Simulation summary

Crystal  Space group  System  Functional  Result
Cu2ZnGeTe2S2  Fmm2, orthorhombic  -  DFT (r2SCAN)  vibrational entropy (50 K) 40.0 J/(mol K); vibrational entropy (100 K) 108.0 J/(mol K); vibrational entropy (200 K) 215.2 J/(mol K); vibrational entropy (298 K) 288.0 J/(mol K); vibrational entropy (600 K) 422.4 J/(mol K); vibrational entropy (1000 K) 524.0 J/(mol K)
MnCoB2  Pmc21, orthorhombic  -  PBEsol+DMFT  electronic heat capacity coefficient γ 17.016 mJ/(mol K²)
BaRu2SiP  I4mm, tetragonal  -  PBEsol+DMFT  electronic heat capacity coefficient γ 5.165 mJ/(mol K²)
Pt3Ni  Pmmm, orthorhombic  (110) facet, film thickness 8.8 Å  PBEsol+DMFT  electronic heat capacity coefficient γ 29.084 mJ/(mol K²)
Sc3ZnO  Pm-3m  -  DFT (r2SCAN)  energy above hull 0.0 meV/atom; cohesive energy 4.80 eV/atom; states at Fermi level 0.42 per eV per atom; unenhanced Sommerfeld coefficient 5.00 mJ/(mol K²); density 4.37 g/cm³
HfZr2IrAu2Al3  Amm2  -  DFT (r2SCAN)  energy above hull 0.0 meV/atom; cohesive energy 5.57 eV/atom; states at Fermi level 0.44 per eV per atom; unenhanced Sommerfeld coefficient 9.27 mJ/(mol K²); density 10.53 g/cm³; formation energy with spin-orbit coupling -0.880 eV/atom
BaSrZn2Sn2  P-3m1  -  DFT (r2SCAN)  energy above hull 0.0 meV/atom; cohesive energy 2.84 eV/atom; states at Fermi level 0.16 per eV per atom; unenhanced Sommerfeld coefficient 2.28 mJ/(mol K²); density 5.49 g/cm³; formation energy with spin-orbit coupling -0.629 eV/atom
Rb2AgCl3F  Immm, orthorhombic  -  r²SCAN+rVV10  energy above hull 37 meV/atom; cohesive energy 3.15 eV/atom; states at Fermi level 0.29 per eV per atom; unenhanced Sommerfeld coefficient 4.83 mJ/(mol K²); density 3.71 g/cm³